compound, space group, method, remark, Pugh ratio (K/G), longitudinal speed of sound [km/s], shear sound velocity [km/s], average sound velocity [km/s], Θ_D [K], theoretical minimum κ_L [W m⁻¹ K⁻¹]
Mg₂PdCu, "P4/mmm, no. 123", r²SCAN, "metallic, and in good metals electrons carry most of the heat", 2.56, 4.79, 2.43, 2.72, 325, 0.86